{"compound": "Sn2P2S6", "space_group": "P1", "method": "r2SCAN+rVV10", "formation energy ΔEcp relative to the most competing phases [meV atom⁻¹]": 14}
{"compound": "orthorhombic CrGaCdF₅", "space_group": "Pmmm, #47", "method": "r2SCAN+U", "formation energy ΔEcp relative to the most competing phases [meV atom⁻¹]": 282}